At the r²SCAN level, Ga2Pd4FeSc in P4/mmm, #123 shows a 4s orbital population per Ga atom (occupied states) of 1.2, a mean energy of the filled gallium 4s states measured from the Fermi level of -7.20 eV, a 4p orbital population per Ga atom (occupied states) of 2.5 and a mean energy of the filled gallium 4p states measured from the Fermi level of -3.46 eV.

According to r²SCAN, Ir7Mn in Fm-3m, #225 has an elastic constant C11 of 547 GPa, an elastic constant C12 of 227 GPa and an elastic constant C44 of 246 GPa.

At the r²SCAN level, Ga2CuMg2 in C2/m, #12 shows a spectral width of the indefinite-permittivity range of 0.00 eV and a mean interband ε″ (800–2500 nm) of 40.

According to r²SCAN+rVV10, the (10-11) facet of wurtzite BiIn (terminated by a half-occupied layer of In, with In and Bi beneath) has an electron work function of 4.4 eV.

According to HSE, CoSr2SbO6 in I4/mmm, #139 has a magnitude of the largest Co magnetic moment within atomic spheres of 3.06 Bohr magnetons and a magnitude of the largest O magnetic moment within atomic spheres of 0.13 Bohr magnetons.

At the GGA-PBEsol level, TlPF6 in R-3, #148 shows a lowest zone-centre optic mode frequency (negative when imaginary) of 30.95 cm⁻¹, a mean electronic dielectric constant ε_∞ of 2.283 and a static refractive index n(0) averaged over directions of 1.511.

According to r²SCAN+SOC, VNi2Ge in P4/mmm, #123 has a spin magnetisation of 0.58 T.

According to r²SCAN+rVV10, chalcopyrite AgInTe2(110) with a tetragonal InGaSb2(100) [zincblende (110)] overlayer has a separation work of 0.96 J/m2, a distance between the closest film and substrate atoms of 2.67 Å and an interfacial dipole of -0.13 eV.

According to r²SCAN, EuKP4O12 in P2_1/c, #14 has an elastic constant C44 of 49.1 GPa, an elastic constant C55 of 32.1 GPa, an elastic constant C66 of 37.6 GPa, an elastic constant C15 of -6.4 GPa, an elastic constant C25 of -15.3 GPa and an elastic constant C35 of -14.3 GPa.

At the r²SCAN+rVV10 level, glassy Si25.9Ba11.1O63 (remark: a learned potential made the glass) shows a mass density (ρ) of 3.481 g/cm3, a Young's modulus E of 53.766 GPa, a ⟨CN_cation⟩ of 5.036, an average bond length d_avg of 2.157 Å and a per-atom formation energy of -3.109 eV/atom.

At the r²SCAN+rVV10 level, SnCu2Te3 in Cc, #9 shows a formation energy of -0.1 eV/atom. In the lab, SnCu2Te3 (phase not stated) shows a formation enthalpy of -118.7 kJ/mol (298 K, EMF).

At the r²SCAN level, MoCdSrBaO6 in F-43m, #216 (remark: doubtful) shows a m_h* (harmonic average over directions) of 0.668 mₑ.

According to r²SCAN, Ti2Nb2C3 in C2/m has a formation energy of -0.8 eV/atom.

At the MACE-MPA-0 (machine-learned potential) level, Cu2SrO3 in Pmmn, #59 (ε_[001] = -1.5%, uniaxial) shows a lowest zone-centre optic mode frequency (negative when imaginary) of 24.65 cm⁻¹.

At the r²SCAN+rVV10 level, IrAgBr6 in C2/m, #12 shows an average Bader charge of Ag of 0.64 e, an average Bader charge of Ir of 0.76 e and an average Bader charge of Br of -0.23 e.

At the PBEsol+U level, anti-ReO3 Cu3N (+2.25% (001) biaxial strain) shows a lowest zone-centre optic mode frequency (negative when imaginary) of 90.31 cm⁻¹.

According to r²SCAN+rVV10, RhTl3O3 in P2_1/m, #11 has a spectral reflectance R(λ) at 450 nm of 32 %, a spectral reflectance R(λ) at 550 nm of 31 %, a spectral reflectance R(λ) at 633 nm of 31 % and a spectral reflectance R(λ) at 650 nm of 31 %.

According to r²SCAN, melt-quenched amorphous CoSiB (atomic ratio Co:Si:B = 79:5:16) (remark: a learned potential made the glass) has a mass density (ρ) of 8.24 g/cm3.

At the r²SCAN level, ZnCa in Cmcm, #63 shows an average Bader charge of Ca of 1.31 e and an average Bader charge of Zn of -1.31 e.

At the r²SCAN level, Al2Ni4Y2La in C2/m, #12 (remark: metallic, and in good metals electrons carry most of the heat) shows a carrier thermal conductivity at 300 K according to the Wiedemann–Franz law of 15 W m⁻¹ K⁻¹, a B/G of 2.88, a longitudinal sound velocity of 4.82 km s⁻¹, a transverse sound velocity of 2.35 km s⁻¹, an average acoustic velocity of 2.64 km s⁻¹, a Debye temperature θ_D of 297 K and a theoretical minimum κ_L of 0.75 W m⁻¹ K⁻¹.

According to r²SCAN+U, VEuSiO5 in P-1, #2 has a shortest Si–O bond length of 1.63 Å, a shortest V–O bond length of 1.79 Å and a shortest Eu–O bond length of 2.36 Å.

According to r²SCAN with HSE06 band edges, interstitial vanadium in scheelite-type VScO4 (remark: further charges may be stable) has a charge-state transition level (+5/+3) referenced to the VBM of 1.75 eV, a charge-state transition level (+5/+3) under the CBM of 2.23 eV, a charge-state transition level (+3/+2) referenced to the VBM of 2.24 eV, a charge-state transition level (+3/+2) under the CBM of 1.73 eV, a charge-state transition level (+2/+1) referenced to the VBM of 2.62 eV and a charge-state transition level (+2/+1) under the CBM of 1.36 eV.

According to r²SCAN, AlSi in Pmma, #51 has a volume of 18 Å^3/atom.

According to r²SCAN, Ga3Ti2Hf4C3 in C2/c, #15 has a partial DOS of Hf 5d states at E_F per eV and Hf atom of 0.44, a partial DOS of Ti 3d states at E_F per eV and Ti atom of 0.56, a partial DOS of Ga 4s states at E_F per eV and Ga atom of 0.022, a partial DOS of Ga 4p states at E_F per eV and Ga atom of 0.17 and a partial DOS of C 2p states at E_F per eV and C atom of 0.040.

At the r²SCAN+U level, MnNa2SiO4 in Pc, #7 shows a volume of 13 Å^3/atom.

At the r²SCAN level, ScPbCsF6 in P312, #149 shows an average Bader charge of Cs of 0.95 e, an average Bader charge of Pb of 1.61 e, an average Bader charge of Sc of 2.24 e and an average Bader charge of F of -0.80 e.

At the r²SCAN+rVV10 level, BiAg2Sr2P in P3m1, #156 shows a formation energy of -0.7 eV/atom.

According to r²SCAN, Sc8C3N in R-3m, #166 has a plasma energy ħω_p along a of 2.7 eV and a c-axis plasma frequency of 1.1 eV.

At the r²SCAN+SOC level, electrons in CaPtGe2 in Immm (remark: The undoped crystal's own electrons and holes change the coefficient by 10 μV/K or more up to 10²⁰ per cm³ at 300 K, up to 10²¹ at 600 K and up to 10²¹ at 900 K, and the second set's often at heavier doping and lower temperature too. Those values hang on the overlap, and on giving electrons and holes the same relaxation time. HSE06 gives these bands no gap) shows a Seebeck coefficient (1e+18 cm⁻³ doping, 900 K) of -14 μV/K, a Seebeck coefficient (1e+19 cm⁻³ doping, 900 K) of -14 μV/K, a Seebeck coefficient (1e+20 cm⁻³ doping, 900 K) of -14 μV/K and a Seebeck coefficient (1e+21 cm⁻³ doping, 900 K) of -11 μV/K.

At the r²SCAN+U+rVV10 level, CoRbCl3 in P6_3/mmc, #194 shows a vibrational Helmholtz free energy at 50 K of 25 meV per atom, a vibrational Helmholtz free energy at 100 K of 20 meV per atom, a vibrational Helmholtz free energy at 200 K of -4 meV per atom, a vibrational Helmholtz free energy at 298 K of -39 meV per atom, a vibrational Helmholtz free energy at 600 K of -190 meV per atom and a vibrational Helmholtz free energy at 1000 K of -450 meV per atom.

According to r²SCAN, Ir2NiLa6 in P2_1/c, #14 has a formation energy of -0.5 eV/atom.

At the HSE06 with independent particles, at long wavelengths level, MoO3 in P6_3, #173 (wavelength: 193) shows an independent-particle refractive index n(λ → ∞) from the HSE06 band structure of 2.37 and a static birefringence Δn (HSE06, IPA) of 0.208. When MoO3 (Pnma) is measured, the refractive index is 2.3.